Computed values

With r²SCAN, we obtain for TcBa2NaO6 (space group Fm-3m) a cell volume of 565.6 Å³ and a number of atoms in the cell of 40. With GGA-PBEsol, we obtain for Cd3SnS4 (space group Pm-3m) a conventional cell volume of 163.3 Å³, a number of formula units Z of 1 and a volume per atom of 20.41 Å³. With r²SCAN, we obtain for In5CuCo4 (space group P4/mmm) (remark: doubtful) a cell volume (Z = 1) of 154.1 Å³. With SevenNet-0 (machine-learned potential), we obtain for beta-SbO2 (space group C2/c) a volume of the unit cell of 327.6 Å³ and a number of atoms in the cell of 24. Calculations on NiBa2F6 (space group P-3m1) with r2SCAN+U yield a unit cell volume (Z = 1) of 129.1 Å³. With HSE, we obtain for PdYAs (space group P6_3mc) a cell volume V (6 atoms) of 118.6 Å³. With HSE06+D3, we obtain for (C2H3N)2(Br2) (space group C2/m) a cell volume of 389.8 Å³ and a number of formula units Z of 2. Calculations on PtHf6As2 (space group P-62m) with r²SCAN yield a unit cell volume of 175.0 Å³ and a number of formula units Z of 1.